Simulation summary

With r2SCAN, we obtain for Cu₆Pt₅ (P1) a cell volume V (Z = 1) of 147.3 Å³.
With r2SCAN, we obtain for Al₃CoNb₂ (P4₃32) a unit-cell volume (24 atoms) of 353.3 Å³.
Calculations on Co2PdNi2 (R-3m) with MACE-MPA-0 (machine-learned potential) yield a cell volume (hexagonal axes) of 180.0 Å³ and a number of formula units Z of 3.
With PET-OMat-S (machine-learned potential), we obtain for BiCa₂Sb (R3m) a cell volume (hexagonal axes) of 414.6 Å³ and a number of formula units Z of 3.
Calculations on Ge₆SiC (P3m1) with r2SCAN+rVV10 yield a cell volume V of 156.5 Å³ and a number of formula units Z of 1.
Calculations on Ni2PtZn4 (I4/mmm) with r2SCAN yield a unit cell volume of 195.2 Å³ and a number of atoms in the cell of 14.
Calculations on Pd₂V (Immm) with r2SCAN yield a conventional cell volume (6 atoms) of 86.58 Å³ and a volume per atom of 14.43 Å³.
Calculations on LiBSiO₄ (I-4) with PBE yield a unit-cell volume of 136.0 Å³ and a number of atoms in the cell of 14.
With r2SCAN+U, we obtain for NpEu₂SrO₆ (C2/m) a unit cell volume (20 atoms) of 323.4 Å³.
Calculations on MnPtAl (P63/mmc) with r2SCAN yield a volume of the conventional unit cell of 89.28 Å³ and a number of formula units Z of 2.
With mBEEF, we obtain for cubic BiAgCs₂Cl₆ a cell volume (40 atoms) of 1311 Å³ and a volume per atom of 32.78 Å³.
Calculations on Ru₃B (Cmcm) with r2SCAN yield a conventional cell volume of 186.2 Å³, a number of atoms in the cell of 16 and a volume per atom of 11.64 Å³.